Hf5CuSb3 (P63/mcm) by PBEsol, quasi-harmonic to first order, at constant pressure, with the electrons' part, if any -> molar heat capacity Cp at room temperature using the PBEsol functional 223.2 J/(mol K)
Li2PrIBr2 (R3m) by PBEsol, quasi-harmonic to first order, at constant pressure -> molar heat capacity Cp at room temperature using the PBEsol functional 153.0 J/(mol K)
Zr5Pb3Ge (P63/mcm) by PBEsol, quasi-harmonic to first order, at constant pressure, with the electrons' part, if any -> molar heat capacity Cp at room temperature using the PBEsol functional 222.3 J/(mol K)
Ag2ZnCl4 (Fd-3m) by PBEsol, quasi-harmonic to first order, at constant pressure -> molar heat capacity Cp at room temperature using the PBEsol functional 170.1 J/(mol K)
Mo2Zn9Al3 (P-3m1) by PBEsol, quasi-harmonic to first order, at constant pressure, with the electrons' part, if any -> molar heat capacity Cp at room temperature using the PBEsol functional 333 J/(mol K)
wurtzite BeO (P63mc) by PBEsol, quasi-harmonic to first order, at constant pressure -> molar heat capacity Cp at room temperature using the PBEsol functional 26.4 J/(mol K) [expt.: heat capacity = 6.11 cal/(mol K) (α, 298 K)]
Ca2Pd3PtAs3 (Imm2) by PBEsol, quasi-harmonic to first order, at constant pressure -> molar heat capacity Cp at room temperature using the PBEsol functional 218.7 J/(mol K)
Ca4MgRh6Sb6 (Im-3m) by PBEsol, quasi-harmonic to first order, at constant pressure, with the electrons' part, if any -> molar heat capacity Cp at room temperature using the PBEsol functional 413 J/(mol K)
Th2Pd3Ge4 (Cmcm) by PBEsol, quasi-harmonic to first order, at constant pressure, with the electrons' part, if any -> molar heat capacity Cp at room temperature using the PBEsol functional 221.4 J/(mol K)
Sc2AlB6 (P6/mmm) by PBEsol, quasi-harmonic to first order, at constant pressure, with the electrons' part, if any -> molar heat capacity Cp at room temperature using the PBEsol functional 145.8 J/(mol K)
LaHfP2 (R-3m) by PBEsol, quasi-harmonic to first order, at constant pressure, with the electrons' part, if any -> molar heat capacity Cp at room temperature using the PBEsol functional 93.2 J/(mol K)
tetragonal BaWO4 by PBEsol, quasi-harmonic to first order, at constant pressure, with the electrons' part, if any -> molar heat capacity Cp at room temperature using the PBEsol functional 118.2 J/(mol K) [expt.: heat capacity = 133.8 J/(mol K) (298 K)]
Ti5Si3N (P63/mcm) by PBEsol, quasi-harmonic to first order, at constant pressure, with the electrons' part, if any -> molar heat capacity Cp at room temperature using the PBEsol functional 192.6 J/(mol K)
NdRu2Si2 (I4/mmm) by PBEsol, quasi-harmonic to first order, at constant pressure -> molar heat capacity Cp at room temperature using the PBEsol functional 113.0 J/(mol K)
Cu3Si5P8 (C2) by PBEsol, quasi-harmonic to first order, at constant pressure, with the electrons' part, if any -> molar heat capacity Cp at room temperature using the PBEsol functional 336 J/(mol K)
PaRhSn (F-43m) by PBEsol, quasi-harmonic to first order, at constant pressure, with the electrons' part, if any -> molar heat capacity Cp at room temperature using the PBEsol functional 75.6 J/(mol K)
ErMg2 (P63/mmc) by PBEsol, quasi-harmonic to first order, at constant pressure, with the electrons' part, if any -> molar heat capacity Cp at room temperature using the PBEsol functional 74.7 J/(mol K)
PrW4C4 (I4/m) by PBEsol, quasi-harmonic to first order, at constant pressure, with the electrons' part, if any -> molar heat capacity Cp at room temperature using the PBEsol functional 174.6 J/(mol K)
CuBS2 (I-42d) by PBEsol, quasi-harmonic to first order, at constant pressure, with the electrons' part, if any -> molar heat capacity Cp at room temperature using the PBEsol functional 78.8 J/(mol K)
HfGeTe (P4/nmm) by PBEsol, quasi-harmonic to first order, at constant pressure, with the electrons' part, if any -> molar heat capacity Cp at room temperature using the PBEsol functional 73.5 J/(mol K)
antiperovskite Ni3InN by PBEsol, quasi-harmonic to first order, at constant pressure -> molar heat capacity Cp at room temperature using the PBEsol functional 113.5 J/(mol K)
Pd2Ga3 (P-3m1) by PBEsol, quasi-harmonic to first order, at constant pressure, with the electrons' part, if any -> molar heat capacity Cp at room temperature using the PBEsol functional 123.5 J/(mol K)
LiSr2Mg2N3 (P63/mmc) by PBEsol, quasi-harmonic to first order, at constant pressure -> molar heat capacity Cp at room temperature using the PBEsol functional 169.6 J/(mol K)
Cu5ZnAl3 (P-62m) by PBEsol, quasi-harmonic to first order, at constant pressure -> molar heat capacity Cp at room temperature using the PBEsol functional 216.9 J/(mol K)
Zr2SnSb3 (P-4m2) by PBEsol, quasi-harmonic to first order, at constant pressure -> molar heat capacity Cp at room temperature using the PBEsol functional 148.2 J/(mol K)
ScAl2C2 (P-3m1) by PBEsol, quasi-harmonic to first order, at constant pressure, with the electrons' part, if any -> molar heat capacity Cp at room temperature using the PBEsol functional 91.5 J/(mol K)
Er2NiGa3 (Cm) by PBEsol, quasi-harmonic to first order, at constant pressure, with the electrons' part, if any -> molar heat capacity Cp at room temperature using the PBEsol functional 148.8 J/(mol K)
Li2Ti3CuBi3 (P63/mcm) by PBEsol, quasi-harmonic to first order, at constant pressure, with the electrons' part, if any -> molar heat capacity Cp at room temperature using the PBEsol functional 219.6 J/(mol K)
HoCuAgIn (P4/nmm) by PBEsol, quasi-harmonic to first order, at constant pressure, with the electrons' part, if any -> molar heat capacity Cp at room temperature using the PBEsol functional 101.6 J/(mol K)
YPdGe (Imm2) by PBEsol, quasi-harmonic to first order, at constant pressure, with the electrons' part, if any -> molar heat capacity Cp at room temperature using the PBEsol functional 74.1 J/(mol K)
Hf6Ti7B16 (Imm2) by PBEsol, quasi-harmonic to first order, at constant pressure -> molar heat capacity Cp at room temperature using the PBEsol functional 536 J/(mol K)
wolframite-type GaNbO4 by PBEsol, quasi-harmonic to first order, at constant pressure -> molar heat capacity Cp at room temperature using the PBEsol functional 113.4 J/(mol K)